DFT results

crystal	space group	theory	unit-cell volume [Å³]	number of formula units Z
AgAu₂Cu₉	P3̄m1	MACE-MPA-0 (machine-learned potential)	163.0	1